DFT results

crystal	symmetry	functional	result
CsGaAsH	P3m1	r2SCAN+rVV10 shifted to the HSE06 gap	refractive index at 589 nm (across c) 3.38; refractive index at 589 nm (along c) 2.55
MnZr₂TaO₈	C2/m	r2SCAN+U shifted to the HSE06 gap	refractive index at 589 nm (at 24° from a) 2.09; refractive index at 589 nm (along b) 2.20; refractive index at 589 nm (at 27° from c) 2.34
KAu(NO₃)₄	P2₁/c	r2SCAN shifted to the HSE06 gap	refractive index at 589 nm (along b) 1.69; refractive index at 589 nm (at 57° from c) 1.82; refractive index at 589 nm (at 27° from a) 1.85
BaGa2PaBr8	P2/m	r2SCAN+rVV10 shifted to the HSE06 gap	refractive index at 589 nm (at 20° from c) 1.85; refractive index at 589 nm (along b) 1.89; refractive index at 589 nm (at 23° from a) 1.90
LiB₆O₉F	Pna2₁	r2SCAN shifted to the HSE06 gap	refractive index at 589 nm (along a) 1.50; refractive index at 589 nm (along b) 1.55; refractive index at 589 nm (along c) 1.53
triclinic CaSi₂O₅	-	r2SCAN shifted to the HSE06 gap	refractive index at 589 nm (at 11° from a) 1.71; refractive index at 589 nm (at 36° from c) 1.72; refractive index at 589 nm (at 53° from b) 1.74
C₄H₈CdF₄MoN₂O₄	P3₂21	r2SCAN+rVV10 shifted to the HSE06 gap	refractive index at 589 nm (across c) 1.75; refractive index at 589 nm (along c) 1.71
C4H6HgN8S2	P21/c	r2SCAN+rVV10 shifted to the HSE06 gap	refractive index at 589 nm (at 30° from c) 1.86; refractive index at 589 nm (along b) 1.94; refractive index at 589 nm (at 34° from a) 2.14
AgCNH₂S₂	I4̄2d	r2SCAN shifted to the HSE06 gap	refractive index at 589 nm (across c) 2.40; refractive index at 589 nm (along c) 2.27
CuSb₂Xe₄F₂₀	I4̄	r2SCAN+rVV10 shifted to the HSE06 gap	refractive index at 589 nm (across c) 1.54; refractive index at 589 nm (along c) 1.53
LiLaPH	P4/nmm	r2SCAN shifted to the HSE06 gap	refractive index at 589 nm (across c) 3.86; refractive index at 589 nm (along c) 4.66
Pb₂In₃PaTe₆	C2/m	r2SCAN+rVV10 shifted to the HSE06 gap	refractive index at 589 nm (along b) 4.14; refractive index at 589 nm (perpendicular to the ab plane) 4.23; refractive index at 589 nm (along a) 4.25
KVCl₃	P6₃/mmc	r2SCAN+U+rVV10 shifted to the HSE06 gap	refractive index at 589 nm (across c) 1.75; refractive index at 589 nm (along c) 1.82
Tl₃AtBr₂	Immm	r2SCAN+rVV10 shifted to the HSE06 gap	refractive index at 589 nm (along a) 2.55; refractive index at 589 nm (along b) 2.62; refractive index at 589 nm (along c) 2.55
MgCoF₆	R3̄	r2SCAN+U shifted to the HSE06 gap	refractive index at 589 nm (across c) 1.75; refractive index at 589 nm (along c) 1.76
KSrB₅O₉	P2₁/c	r2SCAN shifted to the HSE06 gap	refractive index at 589 nm (along b) 1.55; refractive index at 589 nm (at 35° from c) 1.59; refractive index at 589 nm (at 38° from a) 1.59
Rb₃Np₂PuSe₆	C2/m	r2SCAN+rVV10 shifted to the HSE06 gap	refractive index at 589 nm (along b) 2.29; refractive index at 589 nm (nearly perpendicular to the ab plane) 2.27; refractive index at 589 nm (at 5° from a) 2.78
CuGaF₅	Immm	r2SCAN shifted to the HSE06 gap	refractive index at 589 nm (along a) 1.47; refractive index at 589 nm (along b) 1.45; refractive index at 589 nm (along c) 1.49
alpha-FeSO₄	Cmcm	r2SCAN+U shifted to the HSE06 gap	refractive index at 589 nm (along a) 1.72; refractive index at 589 nm (along b) 1.74; refractive index at 589 nm (along c) 1.74
Li₂MnCl₆	P2₁/c	r2SCAN+U shifted to the HSE06 gap	refractive index at 589 nm (along b) 2.34; refractive index at 589 nm (at 10° from c) 2.36; refractive index at 589 nm (nearly perpendicular to the bc plane) 2.43
TlCrO₄Br	C2/m	r2SCAN shifted to the HSE06 gap	refractive index at 589 nm (along b) 2.25; refractive index at 589 nm (at 27° from c) 2.31; refractive index at 589 nm (at 52° from a) 2.38
CsLaTe₂	R3̄m	r2SCAN+rVV10 shifted to the HSE06 gap	refractive index at 589 nm (across c) 2.72; refractive index at 589 nm (along c) 2.53
Mg₃V₅O₄(BO₃)₄	P1	r2SCAN+U shifted to the HSE06 gap	refractive index at 589 nm (at 42° from b) 1.35; refractive index at 589 nm (at 30° from c) 1.96; refractive index at 589 nm (at 40° from a) 1.98
AlAsS₃	C2/m	r2SCAN+rVV10 shifted to the HSE06 gap	refractive index at 589 nm (at 4° from c) 2.63; refractive index at 589 nm (along b) 2.85; refractive index at 589 nm (nearly perpendicular to the bc plane) 2.91